Computed values

ScHfPd2 in P4/mmm; r²SCAN; Fermi-level DOS including spin-orbit effects: 0.77 per eV per atom
CrFe2Pt in P4/mmm; r²SCAN; Fermi-level DOS including spin-orbit effects: 0.36 per eV per atom; cohesive energy with SOC: 4.68 eV atom⁻¹